Calculated properties

Ag4 Sr3 Zn4 (space group Immm) / r2SCAN / states at the Fermi level: 0.50 per eV per atom
AgZn4Ga (space group F-43m) / r2SCAN / states at the Fermi level: 0.24 per eV per atom
S2 Zr9 (space group I41/amd) / r2SCAN / states at the Fermi level: 0.93 per eV per atom
Al1 Fe1 Rh2 (space group Fm-3m) / r2SCAN / states at the Fermi level: 0.95 per eV per atom
Ag2 Mg10 Y1 (space group Fmmm) / r2SCAN / states at the Fermi level: 0.50 per eV per atom
Sc2MgRh4In (space group P4/mmm) / r2SCAN / states at the Fermi level: 0.30 per eV per atom
Cu2 Pd5 Ta1 (space group I4/mmm) / r2SCAN / states at the Fermi level: 0.31 per eV per atom
Al7 Mg3 Rh2 (space group C2/c) / r2SCAN / states at the Fermi level: 0.30 per eV per atom
Al1 Pd8 Te2 (space group C2/m) / r2SCAN / states at the Fermi level: 0.36 per eV per atom
As2 Ba6 P1 S1 (space group P21/c) / r2SCAN+rVV10 / states at the Fermi level: 0.33 per eV per atom
ordered Mg7Ga0.5Al0.5 (space group Amm2) / r2SCAN / states at the Fermi level: 0.39 per eV per atom
Ca1 Cu3 Mg2 (space group P63/mmc) / r2SCAN / states at the Fermi level: 0.38 per eV per atom
La1 N1 Ni1 (space group P42/mmc) / r2SCAN / states at the Fermi level: 0.33 per eV per atom
Y7Ga3N2 (space group Cmmm) / r2SCAN / states at the Fermi level: 0.35 per eV per atom
Ag1 Zn4 (space group Immm) / r2SCAN / states at the Fermi level: 0.24 per eV per atom
Nb6 Ru1 Zn1 (space group Pm-3) / r2SCAN / states at the Fermi level: 0.56 per eV per atom